- Fe4GaSb12 (Im-3): r2SCAN meta-GGA states at Fermi level with spin-orbit coupling 0.25 per eV per atom
- Fr$_2$In$_3$ (I4/mmm): r2SCAN meta-GGA states at Fermi level with spin-orbit coupling 0.06 per eV per atom
- Ta2Cr (Cmcm): r2SCAN meta-GGA states at Fermi level with spin-orbit coupling 0.89 per eV per atom, cohesive energy with spin-orbit coupling 6.09 eV/atom
- Sr2NiIrAl4 (No. 38): r2SCAN meta-GGA states at Fermi level with spin-orbit coupling 0.48 per eV per atom